Calculated properties

Within PBEsol, Ba2O6SnTi in Fm-3m, No. 225 is found to have a cell volume V (Z = 4) of 534.7 Å³.
Within MACE-MPA-0 (machine-learned potential), Al2MnV in F-43m, No. 216 is found to have a cell volume V of 203.4 Å³ and a number of atoms in the cell of 16.